DFT results

Calculations on Ag3Zn3CdSn (space group Pmm2) with GGA-PBEsol yield a conventional cell volume (Z = 1) of 143.8 Å³ and a volume per atom of 17.98 Å³.
Calculations on KCo4(PO4)3 (space group Pnnm) with r2SCAN+U yield a unit cell volume of 982.4 Å³, a number of formula units Z of 4 and a volume per atom of 12.28 Å³.
Calculations on Al3GaN4 (space group Pm-3m) with GGA-PBEsol yield a cell volume V of 68.66 Å³ and a number of formula units Z of 1.
Calculations on AgCuAl2 (space group P3m1) with GGA-PBEsol yield a unit-cell volume (4 atoms) of 59.86 Å³ and a volume per atom of 14.97 Å³.